Calculated properties

[HSE06 + SOC] AlGeTe in R-3m, holes: Seebeck coefficient S at T = 300 K and doping concentration 1e+18 cm⁻³ = 380 uV/K, Seebeck coefficient S at T = 300 K and doping concentration 1e+19 cm⁻³ = 195 uV/K, Seebeck coefficient S at T = 300 K and doping concentration 1e+20 cm⁻³ = 64 uV/K
[r²SCAN+rVV10] Cs2TcIBr5 in I4mm: ΔE_hull = 6 meV/atom, cohesive energy = 3.20 eV per atom, theoretical density = 4.71 g/cm^3, spin-orbit-corrected formation energy per atom = -1.295 eV per atom
[r²SCAN+rVV10] La4P2Te in R-3m: electric field gradient V_zz at P = 0.34 ×10²¹ V/m², asymmetry parameter of the electric field gradient at P = 0.00, electric field gradient V_zz at Te = 2.36 ×10²¹ V/m², asymmetry parameter of the electric field gradient at Te = 0.00
[r²SCAN+rVV10] lead mercury chromium oxide Pb2HgCrO6 in P-1: total magnetic moment per atom = 0.00 Bohr magnetons per atom